Computed values

L12 TiPt3 (Pm-3m), -1% uniaxial strain along [111] by PBEsol+DMFT → electronic specific-heat coefficient γ 3.140 mJ/(mol K²)
Zr2MoAg (P4/mmm) by PBEsol+DMFT → electronic specific-heat coefficient γ 8.824 mJ/(mol K²)
VPd (Pmma) by PBEsol+DMFT → electronic specific-heat coefficient γ 9.182 mJ/(mol K²)
NbCoCu4 (F-43m) by PBEsol+DMFT → electronic specific-heat coefficient γ 4.926 mJ/(mol K²)
CaPd$_3$In$_5$ (Cmcm) by r²SCAN → energy above hull (E$_{hull}$) 169 meV/atom, cohesive energy 3.39 eV/atom, Fermi-level density of states 0.35 per eV per atom, Sommerfeld constant without mass enhancement 7.38 mJ/(mol K²), calculated density 7.48 g/cc
Ga$_2$SiO$_5$ (Pnnm) by r2SCAN, quasi-harmonic to first order, at constant pressure, with the electrons' part, if any → C$_P$ (r²SCAN, T = 300 K) 136.8 J/(mol K)
Rb$_2$CuRhCl$_6$ (Fm$\bar{3}$m) by r²SCAN → vibrational entropy S$_{vib}$ at T = 50 K 62 J/(mol K), vibrational entropy S$_{vib}$ at T = 100 K 163 J/(mol K), vibrational entropy S$_{vib}$ at T = 200 K 308 J/(mol K), vibrational entropy S$_{vib}$ at T = 298 K 401 J/(mol K), vibrational entropy S$_{vib}$ at T = 600 K 572 J/(mol K), vibrational entropy S$_{vib}$ at T = 1000 K 698 J/(mol K)
TaPt3Cu (C2/c) by r²SCAN → energy above hull (E$_{hull}$) 63 meV/atom, cohesive energy 6.34 eV/atom, Fermi-level density of states 0.45 per eV per atom, Sommerfeld constant without mass enhancement 5.25 mJ/(mol K²), calculated density 18.4 g/cc, formation enthalpy with spin-orbit coupling -0.543 eV/atom
SrPd$_4$Bi$_{12}$ (Im$\bar{3}$) by r2SCAN+rVV10 → energy above hull (E$_{hull}$) 17 meV/atom, cohesive energy 3.23 eV/atom, Fermi-level density of states 0.52 per eV per atom, Sommerfeld constant without mass enhancement 20.7 mJ/(mol K²), calculated density 10.34 g/cc, formation enthalpy with spin-orbit coupling -0.234 eV/atom
Ti2CuZn3 (Fmmm) by r²SCAN → energy above hull (E$_{hull}$) 54 meV/atom, cohesive energy 3.15 eV/atom, Fermi-level density of states 0.43 per eV per atom, Sommerfeld constant without mass enhancement 6.12 mJ/(mol K²), calculated density 6.77 g/cc
NdAuGe (P63mc) by r²SCAN → constant-volume heat capacity (Cv, 50 K) 37.8 J/(mol K), constant-volume heat capacity (Cv, 100 K) 59.7 J/(mol K), constant-volume heat capacity (Cv, 200 K) 70.2 J/(mol K), constant-volume heat capacity (Cv, 298 K) 72.6 J/(mol K), constant-volume heat capacity (Cv, 600 K) 74.4 J/(mol K), constant-volume heat capacity (Cv, 1000 K) 74.7 J/(mol K)
Hf$_2$Co$_6$B (Fm$\bar{3}$m) by PBEsol+DMFT → electronic specific-heat coefficient γ 34.902 mJ/(mol K²)
LaCu2As2O4Se2 (C2/m) by r²SCAN → energy above hull (E$_{hull}$) 87 meV/atom, cohesive energy 4.50 eV/atom, Fermi-level density of states 0.24 per eV per atom, Sommerfeld constant without mass enhancement 6.2 mJ/(mol K²), calculated density 5.38 g/cc
LaCuSe$_2$ (P2/m) by r2SCAN+rVV10 → vibrational entropy S$_{vib}$ at T = 50 K 22.0 J/(mol K), vibrational entropy S$_{vib}$ at T = 100 K 63.2 J/(mol K), vibrational entropy S$_{vib}$ at T = 200 K 122.8 J/(mol K), vibrational entropy S$_{vib}$ at T = 298 K 160.4 J/(mol K), vibrational entropy S$_{vib}$ at T = 600 K 229.2 J/(mol K), vibrational entropy S$_{vib}$ at T = 1000 K 279.6 J/(mol K)
Mn$_2$ScInO$_6$ (R3) by r2SCAN+U → vibrational entropy S$_{vib}$ at T = 50 K 7 J/(mol K), vibrational entropy S$_{vib}$ at T = 100 K 35 J/(mol K), vibrational entropy S$_{vib}$ at T = 200 K 111 J/(mol K), vibrational entropy S$_{vib}$ at T = 298 K 180 J/(mol K), vibrational entropy S$_{vib}$ at T = 600 K 332 J/(mol K), vibrational entropy S$_{vib}$ at T = 1000 K 454 J/(mol K)
Ba$_2$H$_3$Br (P$\bar{3}$m1) by r²SCAN → vibrational entropy S$_{vib}$ at T = 50 K 30.0 J/(mol K), vibrational entropy S$_{vib}$ at T = 100 K 70.2 J/(mol K), vibrational entropy S$_{vib}$ at T = 200 K 122.4 J/(mol K), vibrational entropy S$_{vib}$ at T = 298 K 160.2 J/(mol K), vibrational entropy S$_{vib}$ at T = 600 K 243.0 J/(mol K), vibrational entropy S$_{vib}$ at T = 1000 K 313.8 J/(mol K)
Ir$_5$Sn$_6$Bi (I4mm) by r²SCAN → energy above hull (E$_{hull}$) 32 meV/atom, cohesive energy 5.00 eV/atom, Fermi-level density of states 0.14 per eV per atom, Sommerfeld constant without mass enhancement 4.0 mJ/(mol K²), calculated density 12.82 g/cc, formation enthalpy with spin-orbit coupling -0.181 eV/atom
potassium thioarsenite (K$_3$AsS$_3$) (P2$_1$3) by r2SCAN+rVV10 → constant-volume heat capacity (Cv, 50 K) 65.1 J/(mol K), constant-volume heat capacity (Cv, 100 K) 116.9 J/(mol K), constant-volume heat capacity (Cv, 200 K) 153.3 J/(mol K), constant-volume heat capacity (Cv, 298 K) 164.5 J/(mol K), constant-volume heat capacity (Cv, 600 K) 172.2 J/(mol K), constant-volume heat capacity (Cv, 1000 K) 173.6 J/(mol K)
CuCl$_3$ (C2/m), -3.6% strain along [001], no Poisson relaxation by PBEsol+DMFT → electronic specific-heat coefficient γ 13.404 mJ/(mol K²)
MnRh4Ga3 (Pmmm) by r²SCAN → energy above hull (E$_{hull}$) 21 meV/atom, cohesive energy 4.91 eV/atom, Fermi-level density of states 0.19 per eV per atom, Sommerfeld constant without mass enhancement 3.68 mJ/(mol K²), calculated density 10.29 g/cc
Sc$_2$VCo$_3$ (P6$_3$/mmc) by r²SCAN → energy above hull (E$_{hull}$) 57 meV/atom, cohesive energy 4.69 eV/atom, Fermi-level density of states 0.80 per eV per atom, Sommerfeld constant without mass enhancement 11.34 mJ/(mol K²), calculated density 6.38 g/cc
Ca$_2$Sn$_3$ (P4/mbm) by r²SCAN → energy above hull (E$_{hull}$) 53 meV/atom, cohesive energy 3.37 eV/atom, Fermi-level density of states 0.42 per eV per atom, Sommerfeld constant without mass enhancement 4.95 mJ/(mol K²), calculated density 4.96 g/cc, formation enthalpy with spin-orbit coupling -0.577 eV/atom
Sr$_5$Ag$_3$ (I4/mcm) by r²SCAN → energy above hull (E$_{hull}$) 4 meV/atom, cohesive energy 2.41 eV/atom, Fermi-level density of states 0.59 per eV per atom, Sommerfeld constant without mass enhancement 11.12 mJ/(mol K²), calculated density 4.41 g/cc
ordered Mg$_{0.25}$Zn$_{0.75}$S (I$\bar{4}$2m) by r²SCAN → constant-volume heat capacity (Cv, 50 K) 10.8 J/(mol K), constant-volume heat capacity (Cv, 100 K) 24.4 J/(mol K), constant-volume heat capacity (Cv, 200 K) 39.4 J/(mol K), constant-volume heat capacity (Cv, 298 K) 44.6 J/(mol K), constant-volume heat capacity (Cv, 600 K) 48.4 J/(mol K), constant-volume heat capacity (Cv, 1000 K) 49.4 J/(mol K)